With r²SCAN, we obtain for the molybdenum cobalt iridium silicide Mo2Co2IrSi4 (Cm) a conventional cell volume of 260.0 Å³ and a number of atoms in the cell of 18.
Calculations on the actinium iron aluminum oxide Ac4FeAl3O12 (Im-3m) with r2SCAN+U yield a conventional cell volume (40 atoms) of 472.0 Å³ and a volume per atom of 11.80 Å³.
With r²SCAN, we obtain for the potassium chromium sulfide KCr3S3 (Fmmm) a conventional cell volume of 1222 Å³ and a number of formula units Z of 8.
With GGA-PBEsol, we obtain for CoHf3SSeTi3 (P-6) a conventional cell volume (9 atoms) of 143.2 Å³.
With GGA-PBEsol, we obtain for the cadmium zinc sulfide CdZn2S3 (P3m1) a conventional cell volume of 125.7 Å³ and a number of formula units Z of 1.
Calculations on Ba5CaSr3Mg3 intermetallic (Cmm2) with PET-MAD-S 1.6 (machine-learned potential) yield a conventional cell volume (Z = 2) of 1190 Å³.
Calculations on Zr8In4Zn3Ga intermetallic (I4/mmm) with r²SCAN yield a conventional cell volume of 644.0 Å³ and a number of formula units Z of 2.
With r²SCAN, we obtain for V3Cr5Ag2 intermetallic (P4mm) a conventional cell volume (10 atoms) of 141.3 Å³.
Calculations on LiTiIrSn intermetallic (F-43m) with mBEEF yield a conventional cell volume (Z = 4) of 241.3 Å³.
Calculations on tetragonal O3SrZr (I4/mcm) with RPBE yield a conventional cell volume (20 atoms) of 290.3 Å³.
With GGA-PBE, we obtain for CNZr2 (R-3m) a conventional cell volume (hexagonal axes) of 151.4 Å³, a number of formula units Z of 3 and a volume per atom of 12.62 Å³.
With GFN1-xTB (tight binding), we obtain for Al6As7B (R3m) a conventional cell volume (hexagonal axes) of 859.7 Å³ and a number of formula units Z of 3.
Calculations on As2B2GaN (P3m1) with HSE yield a conventional cell volume (Z = 1) of 78.10 Å³.
With GGA-PBEsol, we obtain for Ba2F2Te2Zn (P-4m2) a conventional cell volume of 180.7 Å³ and a number of formula units Z of 1.
Calculations on AlB2PSb2 (I-4m2) with GGA-PBEsol yield a conventional cell volume of 223.3 Å³ and a number of formula units Z of 2.
With r²SCAN, we obtain for Ba18Mo6O54RhY11 (P-1) a conventional cell volume of 1366 Å³ and a number of atoms in the cell of 90.
Calculations on the rubidium manganese zinc fluoride Rb4Mn3ZnF12 (Im-3m) with PBE+U yield a conventional cell volume (Z = 2) of 627.2 Å³.
Calculations on the zirconium nickel antimonide ZrNiSb (F-43m) with r²SCAN yield a conventional cell volume (Z = 4) of 228.5 Å³ and a volume per atom of 19.04 Å³.
Calculations on the cobalt palladium silicide Co2PdSi2 (P4/mbm) with r²SCAN yield a conventional cell volume (10 atoms) of 115.5 Å³ and a volume per atom of 11.55 Å³.
Calculations on the manganese bromide MnBr2 (P-3m1) with r2SCAN+U+rVV10 yield a conventional cell volume (3 atoms) of 80.58 Å³.
With r2SCAN+U, we obtain for the yttrium iron molybdenum oxide Y18FeMo5O36 (P-3) a conventional cell volume (Z = 1) of 847.2 Å³ and a volume per atom of 14.12 Å³.
With GFN1-xTB (tight binding), we obtain for InGa4P5 (R3m) a conventional cell volume (hexagonal axes) of 689.7 Å³ and a number of atoms in the cell of 30.
Calculations on In7N3Sb4 (R3) with HSE yield a conventional cell volume (hexagonal axes) of 1026 Å³, a number of atoms in the cell of 42 and a volume per atom of 24.43 Å³.
Calculations on Au4Ga3Bi3 (P3m1) with PET-OMAD-S (machine-learned potential) yield a conventional cell volume (Z = 1) of 228.6 Å³.